- Pd8Sn2S in Immm, #71: r²SCAN Pd 4d electron count per atom (filled states) 9.3, centre of gravity of the occupied Pd 4d states with respect to the Fermi energy -3.02 eV, Sn 5s electron count per atom (filled states) 1.3, centre of gravity of the occupied Sn 5s states with respect to the Fermi energy -8.28 eV, Sn 5p electron count per atom (filled states) 2.6, centre of gravity of the occupied Sn 5p states with respect to the Fermi energy -4.12 eV
- La2CuIn in P4/mmm: r²SCAN La 5d electron count per atom (filled states) 2.3, centre of gravity of the occupied La 5d states with respect to the Fermi energy -1.72 eV, La 4f electron count per atom (filled states) 0.2, centre of gravity of the occupied La 4f states with respect to the Fermi energy -1.23 eV, Cu 3d electron count per atom (filled states) 9.7, centre of gravity of the occupied Cu 3d states with respect to the Fermi energy -2.98 eV
- TaNbMo2B4 in Amm2, #38: r²SCAN Ta 5d electron count per atom (filled states) 3.9, centre of gravity of the occupied Ta 5d states with respect to the Fermi energy -3.82 eV, Nb 4d electron count per atom (filled states) 4.1, centre of gravity of the occupied Nb 4d states with respect to the Fermi energy -3.68 eV, Mo 4d electron count per atom (filled states) 5.1, centre of gravity of the occupied Mo 4d states with respect to the Fermi energy -3.58 eV
- SrCaGa2 in Cmcm, #63: r²SCAN Ga 4s electron count per atom (filled states) 1.4, centre of gravity of the occupied Ga 4s states with respect to the Fermi energy -5.80 eV, Ga 4p electron count per atom (filled states) 2.9, centre of gravity of the occupied Ga 4p states with respect to the Fermi energy -1.48 eV
- C9H16B9NO in P-1, #2: r2SCAN+rVV10 O 2p electron count per atom (filled states) 4.5, O 2p-band center vs. VBM (occupied states) -5.12 eV, N 2p electron count per atom (filled states) 3.9, N 2p-band center vs. VBM (occupied states) -6.11 eV
- ScZn in Pnma, #62: r²SCAN Sc 3d electron count per atom (filled states) 2.2, centre of gravity of the occupied Sc 3d states with respect to the Fermi energy -1.59 eV, Zn 3d electron count per atom (filled states) 9.9, centre of gravity of the occupied Zn 3d states with respect to the Fermi energy -7.39 eV
- RbTi2Cl8 in P-1, #2: r2SCAN+U+rVV10 Rb 4p electron count per atom (filled states) 6.0, centre of gravity of the occupied Rb 4p states with respect to the Fermi energy -11.36 eV, Ti 3d electron count per atom (filled states) 2.4, Cl 3p electron count per atom (filled states) 5.4, centre of gravity of the occupied Cl 3p states with respect to the Fermi energy -4.09 eV
- La2Zn3In in Fmmm, #69: r²SCAN La 5d electron count per atom (filled states) 2.5, centre of gravity of the occupied La 5d states with respect to the Fermi energy -1.76 eV, La 4f electron count per atom (filled states) 0.1, centre of gravity of the occupied La 4f states with respect to the Fermi energy -1.11 eV, Zn 3d electron count per atom (filled states) 9.9, centre of gravity of the occupied Zn 3d states with respect to the Fermi energy -7.20 eV
- Mo3As7 in Im-3m, #229: r²SCAN Mo 4d electron count per atom (filled states) 5.4, centre of gravity of the occupied Mo 4d states with respect to the Fermi energy -2.25 eV, As 4s electron count per atom (filled states) 1.6, centre of gravity of the occupied As 4s states with respect to the Fermi energy -10.65 eV, As 4p electron count per atom (filled states) 3.3, centre of gravity of the occupied As 4p states with respect to the Fermi energy -3.02 eV
- IrTeSe2 in P1, #1: r²SCAN Se 4p electron count per atom (filled states) 4.2, centre of gravity of the occupied Se 4p states with respect to the Fermi energy -4.20 eV
- Cs3La(N3)6 in P-1, #2: r²SCAN N 2p electron count per atom (filled states) 3.2, N 2p-band center vs. VBM (occupied states) -4.15 eV
- C10H4N2S6 in P-1: r2SCAN+rVV10 C 2p electron count per atom (filled states) 2.4, C 2p-band center vs. VBM (occupied states) -6.44 eV, H 1s electron count per atom (filled states) 0.6, H 1s-band center vs. VBM (occupied states) -6.45 eV, N 2p electron count per atom (filled states) 3.4, N 2p-band center vs. VBM (occupied states) -5.35 eV
- BaAl4Te7 in Pmn21: r2SCAN+rVV10 Ba 5p electron count per atom (filled states) 6.0, Ba 5p-band center vs. VBM (occupied states) -13.56 eV, Al 3p electron count per atom (filled states) 1.8, Te 5s electron count per atom (filled states) 1.7, Te 5s-band center vs. VBM (occupied states) -10.60 eV, Te 5p electron count per atom (filled states) 4.5
- MgNi4In in F-43m, #216: r²SCAN Ni 3d electron count per atom (filled states) 8.9, centre of gravity of the occupied Ni 3d states with respect to the Fermi energy -1.82 eV, In 5s electron count per atom (filled states) 1.4, centre of gravity of the occupied In 5s states with respect to the Fermi energy -6.66 eV, In 5p electron count per atom (filled states) 2.7, centre of gravity of the occupied In 5p states with respect to the Fermi energy -3.97 eV
- CePuH2Cl4 in P-6m2: r2SCAN+rVV10 H 1s electron count per atom (filled states) 1.1, H 1s-band center vs. VBM (occupied states) -3.64 eV, Cl 3p electron count per atom (filled states) 5.3, Cl 3p-band center vs. VBM (occupied states) -4.44 eV
- Ca2MnZrO6 in P2_1/c, #14: r2SCAN+U Mn 3d electron count per atom (filled states) 4.8, Mn 3d-band center vs. VBM (occupied states) -3.44 eV, Zr 4d electron count per atom (filled states) 1.9, Zr 4d-band center vs. VBM (occupied states) -2.79 eV, O 2p electron count per atom (filled states) 5.1, O 2p-band center vs. VBM (occupied states) -1.77 eV